When substitutional Se on Ge or Si sites at the Si0.75Ge0.25/Si(001) interface (1.69×10¹⁴ per cm²) is calculated with DFT (r2SCAN) (remark: the alloy is an ordered stand-in), the E_seg (from bulk Si) is -0.05 eV, the bulk-to-interface segregation energy ΔE_seg (Si0.75Ge0.25 bulk reference) is 0.01 eV and the partitioning energy (bulk Si0.75Ge0.25 minus bulk Si) is -0.05 eV.

When orthorhombic La3Pd4Al4 (space group Immm, #71) is calculated with DFT (r2SCAN), the elastic constant C44 is 22.1 GPa, the elastic constant C55 is 11.3 GPa and the elastic constant C66 is 62.7 GPa.